Simulation summary

Task: estimate the r2SCAN+rVV10 result for C$_6$H$_4$Ag$_2$N$_8$ [No. 33].
Answer: elastic modulus c$_{11}$ 74.5 GPa, elastic modulus c$_{12}$ 11.9 GPa, elastic modulus c$_{13}$ 36.5 GPa, elastic modulus c$_{22}$ 25.0 GPa, elastic modulus c$_{23}$ 20.9 GPa and elastic modulus c$_{33}$ 71.4 GPa

Q: What does r²SCAN give for F$_6$K$_3$NO$_3$Si [No. 194]?
A: The r2SCAN electronic dielectric constant is 2.08.

Q: What does r²SCAN give for CdCs$_4$O$_{12}$U$_3$ [No. 229]?
A: The m$_e$* is 43.00 m_e.

Q: What does r²SCAN give for YPt2In [P63/mmc]?
A: The dimensionless electron–phonon coupling (EPC) strength λ is 0.44, the relative contribution of the three lowest phonon branches to λ is 18 %, the SC transition temperature (Tc) is 0.39 K, the superconducting Tc from anisotropic theory is 0.44 K, the superconducting transition temperature from the McMillan formula is 0.45 K and the Allen–Dynes T$_c$ is 0.46 K.

Q: What does r²SCAN give for AgAu$_2$La [No. 225]?
A: The Ag–Au nearest-neighbor distance is 3.09 Å and the La–Au nearest-neighbor distance is 3.09 Å.

Q: What does r²SCAN give for Al$_2$CrIr$_2$MnTi$_2$ [No. 115]?
A: The n(Ir 5d) per atom summed over filled states is 8.0, the barycentre of the filled part of the Ir 5d band referenced to the valence band edge E$_v$ is -3.84 eV, the n(Al 3p) per atom summed over filled states is 2.5 and the barycentre of the filled part of the Al 3p band referenced to the valence band edge E$_v$ is -3.84 eV.

Q: What does r²SCAN give for Ni$_5$Ru$_4$ [No. 139]?
A: The formation energy per atom is 0.2 eV per atom.

Task: estimate the r2SCAN+rVV10 result for CaTe$_4$Y$_2$ [No. 74] (at 300 K).
Answer: Λ$_{median}$ of heat-carrying phonons 37 nm, median heat-carrier speed 1.7 km/s and median lifetime of heat-carrying phonons 22 ps

Task: estimate the r²SCAN result for AlCrV$_3$ [No. 12].
Answer: DOS at the Fermi level 1.00 per eV per atom

Task: estimate the r²SCAN result for Dy$_3$O$_7$Re [No. 20].
Answer: m$_e$* 3.70 m_e

Q: What does r²SCAN give for CsLiGa2S4 [I-4]?
A: The mass density is 3.338 g cm⁻³, the ⟨d$_{NN}$⟩ is 2.475 Å, the cell parameter a is 6.648 Å, the c lattice constant is 9.173 Å and the mean bond length between the Cs site and its 4 nearest neighbours is 3.224 Å.

Task: estimate the r²SCAN result for Ga$_2$La$_3$Ni$_6$ [No. 229].
Answer: perceptual lightness L* 82, color coordinate a* 3, CIELAB b* 7 and C* (CIELAB color) 8

Task: estimate the r2SCAN with HSE06 band edges result for Mg on Cu's site in CuAuIn2S4 [Fmm2] (in the growth that favours it most).
Answer: E$_{form}$ (E$_F$ at midgap) 0.41 eV

Task: estimate the r²SCAN result for InNbTeO5(TeO3) [Pca21] (at 600 K).
Answer: lattice heat conductivity 1.2 W m⁻¹ K⁻¹, κ$_L$ (isotopically pure) 1.3 W m⁻¹ K⁻¹, lattice thermal conductivity κ$_L$ for 100 nm grains 1.2 W m⁻¹ K⁻¹, lattice component of thermal diffusivity 0.43 mm²/s, volumetric specific heat at constant volume 2.86 MJ/(m³ K) and heat-capacity-weighted anharmonic linewidth (% of frequency) 6.7

Task: estimate the GW (G0W0@r2SCAN) result for orthorhombic LaScO3 [Pnma].
Answer: QP weight at the VBM 0.77 and quasi-particle pole strength at the conduction band bottom 0.80

Q: What does r2SCAN+rVV10 give for Sr2OI2 [Ibam] (at 300 K)?
A: The median speed of the phonons responsible for heat conduction along the easiest heat-flow direction is 1.6 km/s and the median relaxation time τ of the heat carriers in the direction of maximum thermal conductivity is 2.0 ps.

Task: estimate the r²SCAN result for La3Zn3Ge2 [Cmcm].
Answer: ρ × λ (worst axis) 53.4 ×10⁻¹⁶ Ω m²

Task: estimate the r²SCAN result for La$_2$O$_4$Pt [No. 64] (at 300 K).
Answer: Λ$_{median}$ of heat-carrying phonons 25 nm, median heat-carrier speed 2.6 km/s and median lifetime of heat-carrying phonons 10 ps

Q: What does HSE give for Au2Ag6Bi [Immm] (+0.75% shear strain between [100] and [001]) (remark: doubtful)?
A: The DOS within ~0.2 eV of E$_F$ is 0.219 states/eV per atom.

Q: What does r²SCAN give for Ba4AgGa3 [Pmm2]?
A: The barium 5d density of states at the Fermi energy per eV per barium atom is 0.91, the silver 4d density of states at the Fermi energy per eV per silver atom is 0.073, the gallium 4s density of states at the Fermi energy per eV per gallium atom is 0.023 and the gallium 4p density of states at the Fermi energy per eV per gallium atom is 0.96.

Q: What does r²SCAN give for HoK$_3$O$_8$P$_2$ [No. 11]?
A: The specific heat at constant volume at 298 K is 0.534 J/(g K).

Task: estimate the r2SCAN+rVV10 result for Cs$_2$Ge$_3$In$_6$Te$_{14}$ [No. 164].
Answer: hole effective mass m$_h$* in the (001) plane 0.80 m_e and effective hole mass along the crystallographic c axis 2.5 m_e

Task: estimate the GGA-PBEsol result for Al$_3$Ir$_2$NiTi$_3$ [No. 189].
Answer: minimum optical phonon frequency ω$_{min}$ at the Γ point (imaginary modes negative) 98.15 cm-1

Q: What does r2SCAN+U give for Ca$_2$F$_8$Mo [No. 12] (at 300 K)?
A: The κ-weighted median phonon group velocity for transport along the least conductive direction is 1.8 km/s and the median τ of heat-carrying phonons along the direction of lowest κ is 9.9 ps.

Task: estimate the r2SCAN+rVV10 result for AsK$_3$ [No. 194].
Answer: electron DOS mass m$_{de}$ 0.16 m_e, conduction band effective density of states N$_c$ at 300 K 1.6e+18 cm⁻³, energy offset of the second conduction band from the first 2.34 eV, hole effective mass m$_p$* 4.0 m_e, hole density-of-states effective mass 13 m_e and 300 K effective density of valence-band states N$_V$ 1.2e+21 cm⁻³

Q: What does vdW-DF-cx give for monoclinic ClKO$_3$?
A: The formation energy per atom is -0.8 eV per atom.
In the lab, it shows a formation enthalpy of -93.5 kcal/mol (monoclinic, 298 K).

Task: estimate the r²SCAN result for Au$_2$Ir$_2$Mg$_7$ [No. 2].
Answer: density of states at the Fermi energy including spin-orbit interaction 0.37 per eV per atom

Task: estimate the r2SCAN with HSE06 band edges result for P vacancy in CdZnGe2P4 [I-4] (in the growth that favours it most).
Answer: E$_f$(q = -3, E$_F$ = E$_{VBM}$) 6.48 eV

Q: What does PBE+D3 give for Cs$_2$MgSe$_8$Sn$_3$ [No. 19]?
A: The formation energy per atom is -0.7 eV per atom.

Task: estimate the r²SCAN result for 155Gd Mössbauer spectroscopy of Gd$_5$Lu$_3$O$_{12}$ [No. 24].
Answer: site-averaged isomer shift δ$_{IS}$ (rel. to SmPd$_3$ source) 0.48 mm/s

Q: What does r2SCAN and HSE06 give for NaO3 [Imm2]?
A: The largest squared electromechanical coupling factor for thickness-shear vibration is 21.0 %, the maximum effective transverse piezoelectric coefficient e$_{31}$,f is 0.50 C m⁻² and the (e$_{31}$,f²/ε)_max is 6.6 GPa.

Q: What does PET-MAD-S 1.6 (machine-learned potential) give for In3Ga3AlP7 [R3m]?
A: The B$_0$ is 72 GPa.